formula  symmetry  theory  result
monoclinic Au4In  P21/c  r²SCAN  E_hull 51 meV atom⁻¹; crystal binding energy relative to isolated atoms 3.28 eV per atom; electronic DOS g(E_F) 0.27 per eV per atom; bare electronic specific heat coefficient γ 3.20 mJ/(mol K²); mass per unit volume 14.8 g/cc; formation energy per atom including spin-orbit coupling -0.065 eV per atom
tetragonal MgBeO2  I-42d  r2SCAN, quasi-harmonic to first order, at constant pressure, with the electrons' part, if any  r2SCAN-calculated heat capacity Cp at 300 K 63.6 J/(mol K)